compound	space group	theory	result
LuPtPb	P-62m	DFT (r2SCAN)	magnetic moment 0.00 μB/formula unit
hexagonal SrZnOSe	P6_3mc, #186	r2SCAN+rVV10	total spin moment 0.00 μB per formula unit
rhombohedral Mn4FeCo10Ge5	R-3m, #166	DFT (r2SCAN)	magnetic moment per formula unit 26.03 μB
monoclinic Mn5Al2Si3	P2_1, #4	DFT (r2SCAN)	total magnetic moment 12.32 μB/formula unit
rhombohedral CaSiH6	R-3m, #166	r2SCAN+rVV10	magnetic moment 0.00 μB per formula unit
orthorhombic Zr16Au17In15	Fmm2, #42	DFT (r2SCAN)	magnetic moment 0.00 μB per formula unit
Pt5Ga2Si8	I4/m	DFT (r2SCAN)	net magnetic moment per f.u. 0.00 Bohr magnetons
triclinic MgZnIn4Ge2N8	P1, #1	r2SCANh	magnetic moment 0.00 μB per formula unit
orthorhombic Ca2PdH4	Pnma, #62	DFT (r2SCAN)	magnetic moment 0.00 μB/formula unit
calcite-type iron(III) borate	-	DFT (r2SCAN)	total spin moment 0.00 μB per formula unit
InGe2	Cmcm	DFT (r2SCAN)	net magnetic moment per f.u. 0.00 Bohr magnetons
hexagonal Sc6FeAs2	P-62m, #189	DFT (PBEsol)	net magnetic moment 0.00 μB/formula unit